Computed values

ordered Sn0.2Si0.8C [R3m] | GFN1-xTB (tight binding) | unit cell volume (hexagonal axes, 30 atoms) 349.8 Å³ | volume per atom 11.66 Å³
CrNbC2 [Pmm2] | r²SCAN+rVV10 | unit cell volume 39.55 Å³ | number of atoms in the cell 4 | volume per atom 9.889 Å³
Ca2PtO4 [Cmmm] | rMS-RPBEl | unit-cell volume 210.5 Å³ | number of atoms in the cell 14
Y5Ag2 [C2/c] | r2SCAN meta-GGA | cell volume (Z = 4) 805.3 Å³ | volume per atom 28.76 Å³
C3H3N5O4 [P2_1/c] | r²SCAN+rVV10 | cell volume 607.2 Å³ | number of atoms in the cell 60
CaY3H11 [R3m] | r2SCAN meta-GGA | unit cell volume (hexagonal axes) 439.6 Å³ | number of formula units Z 3
YScB4 [Pmmm] | PET-OMAD-S (machine-learned potential) | volume of the conventional unit cell 65.20 Å³ | number of atoms in the cell 6 | volume per atom 10.87 Å³
Ba2AuSb [P4/mmm] | vdW-DF3-opt1 | cell volume 135.2 Å³ | number of formula units Z 1 | volume per atom 33.81 Å³
Zr3Au2Cd [P4/mmm] | OFR2 | cell volume V 117.6 Å³ | number of formula units Z 1 | volume per atom 19.61 Å³
K3Co2Br8 [R-3m] | r²SCAN+U+rVV10 | volume of the conventional unit cell (hexagonal axes, 39 atoms) 1248 Å³ | volume per atom 32.00 Å³
cubic ZnTe | PET-OMat-S+D3(BJ) (machine-learned potential) | volume of the conventional unit cell 225.7 Å³ | number of formula units Z 4
BaZrAs2 [P6_3/mmc] | r2SCAN meta-GGA | cell volume V (Z = 2) 214.4 Å³
Pr4V5Si4O22 [P-1] | r²SCAN+U | unit cell volume (Z = 1) 411.9 Å³
AuAg4In [P3m1] | PET-OMAD-S (machine-learned potential) | unit cell volume (6 atoms) 105.8 Å³
Fe9Pt2Ni [P4/mmm] | EAM (force field) (remark: doubtful: it relaxed to a cell whose proportions differ from the given one's by over 8%) | cell volume 138.6 Å³ | number of formula units Z 1
LuInScAlO6 [R3] | BLYP | volume of the conventional unit cell (hexagonal axes, 30 atoms) 369.9 Å³
NaNbTe2 [P-6m2] | SCAN | unit cell volume 101.4 Å³ | number of formula units Z 1
TmMn6Al6 [Imm2] | r2SCAN meta-GGA | volume of the conventional unit cell 400.7 Å³ | number of atoms in the cell 26 | volume per atom 15.41 Å³
MgAl2GeN4 [Pc] | HSE06 hybrid DFT | cell volume V 176.0 Å³ | number of formula units Z 2
ZrSSe [Pmn2_1] | r²SCAN+D3(BJ) | unit cell volume (12 atoms) 294.6 Å³
half-Heusler LiMgSb [F-43m] | r2SCAN meta-GGA | conventional cell volume (12 atoms) 291.8 Å³
CdS [P63mc] | r²SCAN+rVV10 | unit-cell volume 400.5 Å³ | number of atoms in the cell 16 | volume per atom 25.03 Å³
Ti6C [P-31m] | PET-OMAD-S (machine-learned potential) | unit-cell volume (7 atoms) 106.4 Å³
Ti2CGe MAX phase [P6_3/mmc] | r2SCAN meta-GGA | unit cell volume (Z = 2) 106.4 Å³
chalcopyrite CuGaSe2 | r2SCAN meta-GGA | cell volume (Z = 4) 349.0 Å³
LiSr3OsO6 [R-3c] | r2SCAN meta-GGA | cell volume V (hexagonal axes) 901.6 Å³ | number of atoms in the cell 66
Pd3CuAg2 [P-3m1] | r2SCAN meta-GGA | unit cell volume (6 atoms) 90.66 Å³ | volume per atom 15.11 Å³
Sr3TiO5 [I4/mcm] | r2SCAN meta-GGA | cell volume V (36 atoms) 544.7 Å³ | volume per atom 15.13 Å³
Al2CS [P-4m2] | PET-OMat-S (machine-learned potential) | unit cell volume 61.90 Å³ | number of atoms in the cell 4
KMnWF6 [P4mm] | r²SCAN+U | volume of the unit cell (Z = 1) 147.4 Å³ | volume per atom 16.38 Å³
MgCuSe2 [P3m1] | PET-MAD-S 1.6 (machine-learned potential) | unit cell volume (4 atoms) 93.27 Å³
ordered Ba0.5Sr0.5NpO3 [Cmmm] | r2SCAN meta-GGA | volume of the conventional unit cell 333.0 Å³ | number of atoms in the cell 20